r2SCAN predicts that MgAu5Zn4 (space group P4/mmm) has an interband part of Im ε(ω) at a photon energy of 0.5 eV of 67, an interband part of Im ε(ω) at a photon energy of 0.75 eV of 25, an interband part of Im ε(ω) at a photon energy of 1 eV of 21, an interband part of Im ε(ω) at a photon energy of 1.25 eV of 14, an interband part of Im ε(ω) at a photon energy of 1.5 eV of 12 and an interband part of Im ε(ω) at a photon energy of 2 eV of 15.